First-principles data

Task: estimate the PBEsol+SOC result for NiCuYBaO₅ [P4mm, No. 99].
Answer: density of states N(E) averaged over approximately EF ± 0.2 eV 0.417 states/eV per atom

Q: What does B1WC give for ordered Mg₀.₅Cd₀.₅As₂ [F222, No. 22] (remark: doubtful: it includes the strain energy of another functional's geometry)?
A: The mixing energy relative to CdAs₂ and MgAs₂ in the I4122 structure is -1.031 meV per atom.